DFT results

1. Ge<sub>3</sub>Pt<sub>2</sub>W (Pmc2<sub>1</sub>): r2SCAN EFG V<sub>zz</sub> (W) -10.2 ×10²¹ V/m², electric field gradient asymmetry η at the tungsten nucleus 0.65
2. MnGaSn2S5 (Cmc21): r2SCAN+rVV10 EFG V<sub>zz</sub> (Mn) 1.48 ×10²¹ V/m², electric field gradient asymmetry η at the manganese nucleus 0.21, Mn quadrupolar coupling constant C<sub>Q</sub> (absolute value) 11.8 MHz, maximum manganese nuclear quadrupole resonance (NQR) frequency 3.50 MHz, EFG V<sub>zz</sub> (Ga) -1.03 ×10²¹ V/m², electric field gradient asymmetry η at the gallium nucleus 0.43
3. AuBa<sub>2</sub>In (P2<sub>1</sub>/m): r2SCAN EFG V<sub>zz</sub> (In) 5.85 ×10²¹ V/m², electric field gradient asymmetry η at the indium nucleus 0.12, In quadrupolar coupling constant C<sub>Q</sub> (absolute value) 109 MHz, maximum indium nuclear quadrupole resonance (NQR) frequency 18.2 MHz
4. AuCaO<sub>6</sub>Pt<sub>2</sub> (Cmmm): r2SCAN EFG V<sub>zz</sub> (Ca) -4.40 ×10²¹ V/m², electric field gradient asymmetry η at the calcium nucleus 0.70, Ca quadrupolar coupling constant C<sub>Q</sub> (absolute value) 4.34 MHz, maximum calcium nuclear quadrupole resonance (NQR) frequency 0.883 MHz